DFT results

Q: What does r2SCAN give for orthorhombic Sc6Co2Ru3 intermetallic (space group Immm, no. 71)?
A: The volume of the unit cell is 376.7 Å³, the number of atoms in the cell is 22 and the volume per atom is 17.12 Å³.

Task: estimate the r2SCAN result for cubic Mn4Rh4CuIr3Si4 (space group P-43m, no. 215).
Answer: unit cell volume (16 atoms) 211.1 Å³ and volume per atom 13.20 Å³